[r2SCAN+rVV10 with HSE06 band edges] I4̄2d CuGaSe₂(101) with a P2₁/m Zn₃Mo₂O₉(001) overlayer: valence band step from CuGaSe₂ to Zn₃Mo₂O₉ = -2.39 eV, conduction band step from CuGaSe₂ to Zn₃Mo₂O₉ = 0.650 eV
[r2SCAN+rVV10 with HSE06 band edges] Fm3̄m CaTe(100) with a Pmn2₁ AgCu₂PS₄(010) overlayer: valence band step from CaTe to AgCu₂PS₄ = -0.83 eV, conduction band step from CaTe to AgCu₂PS₄ = -0.36 eV
[r2SCAN+rVV10 with HSE06 band edges] F4̄3m ZnSe(110) with a P2/c YTaO₄(001) overlayer: valence band step from ZnSe to YTaO₄ = -2.75 eV, conduction band step from ZnSe to YTaO₄ = 0.54 eV
[r2SCAN+rVV10 with HSE06 band edges] P6₃mc GaN(101̄0) with a C2/c LiTa₃O₈(010) overlayer: valence band step from GaN to LiTa₃O₈ = -2.55 eV, conduction band step from GaN to LiTa₃O₈ = -0.84 eV
[r2SCAN+rVV10 with HSE06 band edges] Fm3̄m MnO(100) with a Cmc2₁ Rb₂S₃(110) overlayer: valence band step from MnO to Rb₂S₃ = 0.17 eV, conduction band step from MnO to Rb₂S₃ = -0.44 eV
[r2SCAN+rVV10 with HSE06 band edges] P4/nmm LaCuOS(001) with a Pca2₁ PtGeSe(010) overlayer: valence band step from LaCuOS to PtGeSe = 0.11 eV, conduction band step from LaCuOS to PtGeSe = -1.85 eV
[r2SCAN+rVV10 with HSE06 band edges] Fddd Sc₂Te₃(001) with a C2/m As₂Te₃(201) overlayer: valence band step from Sc₂Te₃ to As₂Te₃ = -0.67 eV, conduction band step from Sc₂Te₃ to As₂Te₃ = -0.34 eV
[r2SCAN+rVV10 with HSE06 band edges] I4/m Ga₂Te₅(100) with a R3̄m CdCl₂(0001) overlayer: valence band step from Ga₂Te₅ to CdCl₂ = -2.87 eV, conduction band step from Ga₂Te₅ to CdCl₂ = 0.495 eV
[r2SCAN+rVV10 with HSE06 band edges] Fd3̄m Ge(110) with a P4̄m2 Ga₂AsP(112) [zincblende (110)] overlayer, lattice match 2: valence band step from Ge to Ga₂AsP = -0.787 eV, conduction band step from Ge to Ga₂AsP = 0.301 eV
[r2SCAN+rVV10 with HSE06 band edges] P-4m2 AlInP2(100) [zincblende (110)] on Fm-3m CeO2(110): valence band step from CeO₂ to AlInP₂ = 2.54 eV, conduction band step from CeO₂ to AlInP₂ = 1.25 eV
[r2SCAN+rVV10 with HSE06 band edges] I4̄2d CuInSe₂(110) with a Fm3̄m Na₂Se(110) overlayer: valence band step from CuInSe₂ to Na₂Se = -0.983 eV, conduction band step from CuInSe₂ to Na₂Se = 1.22 eV
[r2SCAN+rVV10 with HSE06 band edges] R-3m AgInO2(01-12) on F-43m GaP(110): valence band step from GaP to AgInO₂ = -1.26 eV, conduction band step from GaP to AgInO₂ = -1.86 eV
[r2SCAN+rVV10 with HSE06 band edges] I4̄2d AgAlSe₂(103) with an I4̄2d AgInSe₂(103) overlayer (remark: not checked against measurements): valence band step from AgAlSe₂ to AgInSe₂ = 0.35 eV, conduction band step from AgAlSe₂ to AgInSe₂ = -1.08 eV
[r2SCAN+rVV10 with HSE06 band edges] R3̄c IrF₃(0001) with an Immm CsS(010) overlayer: valence band step from IrF₃ to CsS = 0.69 eV, conduction band step from IrF₃ to CsS = 0.16 eV
[r2SCAN+rVV10 with dielectric-dependent hybrid r2SCAN band edges] P4̄m2 InGaP₂(100) [zincblende (110)] with an I4̄2d AgAlSe₂(110) overlayer, lattice match 2 (remark: this method missed its lab check): valence band step from InGaP₂ to AgAlSe₂ = -0.80 eV, conduction band step from InGaP₂ to AgAlSe₂ = 0.08 eV
[r2SCAN+rVV10 with HSE06 band edges] R3̄m B₆O(101̄1) with a Fm3̄m Rb₂Te(111) overlayer: valence band step from B₆O to Rb₂Te = 0.233 eV, conduction band step from B₆O to Rb₂Te = -0.0501 eV
[r2SCAN+rVV10 with HSE06 band edges] Pm3̄m LaAlO₃(110) with a Pnma YCrO₃(100) overlayer: valence band step from LaAlO₃ to YCrO₃ = 0.703 eV, conduction band step from LaAlO₃ to YCrO₃ = 0.267 eV
[r2SCAN+rVV10 with HSE06 band edges] C2/m As₂Te₃(201) with a F4̄3m GaSb(110) overlayer: valence band step from As₂Te₃ to GaSb = 0.67 eV, conduction band step from As₂Te₃ to GaSb = 0.62 eV
[r2SCAN+rVV10 with HSE06 band edges] Pm3̄m K₃OI(100) with a Pnma TcP₃(100) overlayer: valence band step from K₃OI to TcP₃ = 0.446 eV, conduction band step from K₃OI to TcP₃ = -0.960 eV
[r2SCAN+rVV10 with HSE06 band edges] Fm3̄m GeTe(111) with a P3̄m1 ZrS₂(0001) overlayer: valence band step from GeTe to ZrS₂ = -1.61 eV, conduction band step from GeTe to ZrS₂ = -0.221 eV
[r2SCAN+rVV10 with HSE06 band edges] Pnma MoO₃(100) with an Ibam Ba₂ZnAs₂(110) overlayer: valence band step from MoO₃ to Ba₂ZnAs₂ = 2.33 eV, conduction band step from MoO₃ to Ba₂ZnAs₂ = 0.241 eV
[r2SCAN+rVV10 with HSE06 band edges] F-43m AlSb(110) on Cmce Ba5Sb4(201), fit 2: valence band step from Ba₅Sb₄ to AlSb = -0.657 eV, conduction band step from Ba₅Sb₄ to AlSb = 0.183 eV
[r2SCAN+rVV10 with HSE06 band edges] Cmcm Ta₃N₅(023) with an I4/mmm KrF₂(101) overlayer: valence band step from Ta₃N₅ to KrF₂ = -1.73 eV, conduction band step from Ta₃N₅ to KrF₂ = 0.677 eV
[r2SCAN+rVV10 with HSE06 band edges] Pm3̄m Ca₃SnO(110) with an Imma MgB₇(010) overlayer: valence band step from Ca₃SnO to MgB₇ = -1.51 eV, conduction band step from Ca₃SnO to MgB₇ = 0.40 eV
[r2SCAN+rVV10 with HSE06 band edges] P3̄m1 ZrS₂(0001) with a Cmcm MgTi₂O₅(001) overlayer: valence band step from ZrS₂ to MgTi₂O₅ = 0.409 eV, conduction band step from ZrS₂ to MgTi₂O₅ = 3.19 eV
[r2SCAN+rVV10 with HSE06 band edges] I4̄ ZnGa₂S₄(100) with a P2₁ HfZrO₄(001) [ferroelectric hafnia (100)] overlayer, lattice match 2: valence band step from ZnGa₂S₄ to HfZrO₄ = -1.86 eV, conduction band step from ZnGa₂S₄ to HfZrO₄ = 0.284 eV
[r2SCAN+rVV10 with HSE06 band edges] P63/mmc Mg3BN3(10-10) on Pnma MoO3(100): valence band step from MoO₃ to Mg₃BN₃ = 2.35 eV, conduction band step from MoO₃ to Mg₃BN₃ = 1.73 eV
[r2SCAN+rVV10 with HSE06 band edges] Fm3̄m MgSe(100) with a P6̄m2 GaSe(0001) overlayer: valence band step from MgSe to GaSe = 0.01 eV, conduction band step from MgSe to GaSe = -0.74 eV
[r2SCAN+rVV10 with HSE06 band edges] Fm3̄m BaO(100) with an I4̄ Cu₂ZnSnS₄(100) overlayer: valence band step from BaO to Cu₂ZnSnS₄ = 0.43 eV, conduction band step from BaO to Cu₂ZnSnS₄ = -1.47 eV
[HSE06 hybrid DFT] F4̄3m ZnTe(100) with a F4̄3m AlSb(100) overlayer, lattice match 2: valence band step from ZnTe to AlSb = 0.12 eV
[r2SCAN+rVV10 with HSE06 band edges] P4̄m2 Ga₂AsP(100) [zincblende (110)] with a P4₂/mnm SnO₂(100) overlayer, lattice match 2: valence band step from Ga₂AsP to SnO₂ = -3.25 eV, conduction band step from Ga₂AsP to SnO₂ = -2.16 eV
[r2SCAN+rVV10 with HSE06 band edges] P4̄m2 AlInP₂(100) [zincblende (110)] with a F4̄3m TiCoSb(110) overlayer: valence band step from AlInP₂ to TiCoSb = 0.93 eV, conduction band step from AlInP₂ to TiCoSb = 0.15 eV